Q: What does r2SCAN+rVV10 give for Cd(H2PO2)2 in C2/c?
A: The hole effective mass along the c axis is 3.1 m_0, the b-axis hole effective mass is 5.8 m_0 and the mh* (⊥ bc plane) is 6.0 m_0.

Task: estimate the r2SCAN meta-GGA result for Hf2CuZn in Amm2, no. 38.
Answer: 5d-projected local density of states at the Fermi level per eV per hafnium atom 1.31, 3d-projected local density of states at the Fermi level per eV per copper atom 0.18 and 3d-projected local density of states at the Fermi level per eV per zinc atom 0.028

Task: estimate the r2SCAN meta-GGA result for Ru3Ge2 in I4/mmm.
Answer: atomic volume 13.6 Å³/atom

Task: estimate the r2SCAN+rVV10 result for F-43m AlAs(110) on I-42d MgGeAs2(110) (remark: not checked against measurements).
Answer: Ev(AlAs) - Ev(MgGeAs2) -0.22 eV and Ec(AlAs) - Ec(MgGeAs2) 0.24 eV

Q: What does r2SCAN meta-GGA give for Ag2Se2O7 in P-1?
A: The modulus of elasticity in shear is 11.2 GPa, the elastic modulus is 30.4 GPa, the Poisson ratio is 0.36, the D_calc is 5.13 g cm⁻³, the incompressibility K is 32.0 GPa and the universal elastic anisotropy (AU) is 1.9.

Task: estimate the r2SCAN+rVV10 with dielectric-dependent hybrid r2SCAN band edges result for a film of tetragonal CdSnP2 (110) on cubic GaAs (110) (remark: not checked against measurements).
Answer: Ev(CdSnP2) - Ev(GaAs) -0.30 eV and Ec(CdSnP2) - Ec(GaAs) -0.36 eV

Q: What does r2SCAN shifted to the HSE06 gap give for PbAuO2 in P-1?
A: The refractive index n at 41° from [100] (λ = 589 nm) is 2.59, the refractive index for 589 nm light polarised at an angle of 30° to the b-axis is 2.92 and the RI at 589 nm (31° from the c axis) is 3.08.

Task: estimate the r2SCAN meta-GGA result for Li2ZrAs2 in P-3m1.
Answer: ηQ(As) 0.00, absolute value of the nuclear quadrupole coupling constant of arsenic 5.55 MHz and highest ν_NQR(As) 2.78 MHz